Computed values

Compound; Symmetry; Case; Theory; Remark; Result
Sn₄PSe₃; I4/mmm; -; r²SCAN+rVV10; -; K_0 61 GPa
monoclinic Ga₂O₃; -; carbon-for-oxygen substitution (C_O), site 4i at 0.5 0 0.76; r²SCAN with HSE06 band edges; further charges may be stable; "(+3/+4) CTL above the VBM 1.48 eV; (+3/+4) CTL below the CBM 2.70 eV; (+2/+3) CTL above the VBM 1.74 eV; (+2/+3) CTL below the CBM 2.44 eV; (+1/+2) CTL above the VBM 1.82 eV; (+1/+2) CTL below the CBM 2.36 eV"
BaAg₃Zn₂; Cmcm; -; r²SCAN; -; "V_zz at the Ba nucleus -6.39 ×10²¹ V/m²; quadrupole asymmetry parameter for barium 0.87; unsigned quadrupole coupling constant (QCC) of Ba 36.4 MHz; highest zero-field quadrupole resonance frequency of the Ba nuclei 20.4 MHz; V_zz at the Zn nucleus 1.30 ×10²¹ V/m²; quadrupole asymmetry parameter for zinc 0.76"
Al4SbAs3; P-43m; O on Sb's site; HSE06; further charges may be stable; "(-1/+1) CTL above the VBM 1.26 eV; (-1/+1) CTL below the CBM 0.10 eV"
ordered Sr₀.₅Ca₀.₅Bi₂; Pm; -; r²SCAN+rVV10; -; "unscreened Drude plasma energy 4.63 eV; lowest principal unscreened plasma frequency 1.61 eV; lowest bulk plasmon energy 13.04 eV; localized surface plasmon resonance quality factor −ε_1/ε_2 at 633 nm 0.25; absorptance averaged over the solar spectrum in the opaque limit 37 %; T_vis of a 10 nm film 29 %"
Fm-3m TaC(100) on P-4m2 HgCdTe2(001) [zincblende (100)]; -; -; r²SCAN+rVV10; -; "shortest distance across the interface 2.91 Å; potential step due to the interface dipole -0.87 eV"
RbEr(SO₄)₂; P3̄; -; r²SCAN; -; "electron effective mass in the ab plane 0.59 m_0; electron effective mass along c 0.54 m_0"
Sb₃AsS₆(010) slab; Pmc2₁; S-terminated, with As, S, S and Sb beneath; r²SCAN+rVV10; -; surface energy σ 0.37 J m-2
ZnSnGePAs; P1; -; HSE06; -; theoretical bandgap energy 0.38 eV
Y₂Rh₂Si₃; Cmcm; -; r²SCAN; -; (ρλ)_max (worst transport axis) 34.9 ×10⁻¹⁶ Ω m²
Li2CaPuCl8; P-1; -; r²SCAN+U; -; "V_zz at the Li nucleus 0.075 ×10²¹ V/m²; quadrupole asymmetry parameter for lithium 0.28; unsigned quadrupole coupling constant (QCC) of Li 0.073 MHz; highest zero-field quadrupole resonance frequency of the Li nuclei 0.037 MHz; V_zz at the Ca nucleus -2.69 ×10²¹ V/m²; quadrupole asymmetry parameter for calcium 0.86"
K8(H6TeO6)(P8O24)·2H2O; P-1; -; r²SCAN; -; "V_zz at the Te nucleus -4.54 ×10²¹ V/m²; quadrupole asymmetry parameter for tellurium 0.74"
Ba₂In₄Sn₃Ge; P4̄m2; -; r²SCAN; -; "mean net atomic charge of Ba from Bader analysis 1.32 e; mean net atomic charge of In from Bader analysis -0.04 e; mean net atomic charge of Sn from Bader analysis -0.58 e; mean net atomic charge of Ge from Bader analysis -0.73 e"
AuSn3; I4/mmm; -; r²SCAN; -; "reflectivity at 450 nm 84 %; reflectivity at 550 nm 85 %; reflectivity at 633 nm 84 %; reflectivity at 650 nm 83 %"
Ta₇Te₁₂; C2/m; -; r²SCAN+rVV10; -; "avg. Bader vol. (Ta) 16.4 Å^3; avg. Bader vol. (Te) 31.7 Å^3"
YNaPb2S4; P2/m; on the lattice of YNaSn2S4; r²SCAN50; -; theoretical bandgap energy 3.93 eV
Ba4Mg3Zn; Pmm2; -; r²SCAN; -; "V_zz at the Zn nucleus -5.61 ×10²¹ V/m²; quadrupole asymmetry parameter for zinc 0.25; unsigned quadrupole coupling constant (QCC) of Zn 16.5 MHz; highest zero-field quadrupole resonance frequency of the Zn nuclei 4.90 MHz"
Ta₃SIBr₆; P3m1; -; r²SCAN+rVV10; -; "exfoliation energy (E_exf) 18.9 meV Å⁻²; E_exfoliation 77 meV atom⁻¹; ΔV_vac across the monolayer 1.12 eV; layer height h from lowest to highest nucleus 3.45 Å; lattice strain on going from bulk to free-standing monolayer 0.0 %"
Ta₃AlC₂(0001)/Ni₃Sn₄(100) junction; -; -; r²SCAN+rVV10; -; shortest distance across the interface 2.43 Å
InGa₃TeSeS₂; Cm; -; PET-OMat-S+D3(BJ) (machine-learned potential); -; "G_VRH 15.53 GPa; E_Hill 39.40 GPa; highest Γ-point phonon frequency of the simulation cell 319.1 cm-1; mixing energy relative to Ga₄TeSeS₂ and In₄TeSeS₂ in the Cm structure 17.22 meV atom⁻¹; isotropic Poisson ratio (VRH) 0.269"
BaSr₂CaSe₄; Cmmm; -; PET-OMat-S+D3(BJ) (machine-learned potential); -; cell volume per atom 30.3 Å3/atom
ZrTaV₄; F4̄3m; -; r²SCAN; -; "DOS(E_F) (with SOC) 1.49 per eV per atom; spin-orbit-corrected cohesive energy E_coh 5.26 eV atom⁻¹"
Ba2In2O5; Ima2; +1.2% uniaxial strain along [100]; r²SCAN+D4; -; "mean clamped-ion dielectric constant 4.165; n_avg (long-wavelength limit, mean over directions) 2.041"
Ta₆Bi₂P; P6̄2m; -; PBEsol; -; formation energy 0.01 eV atom⁻¹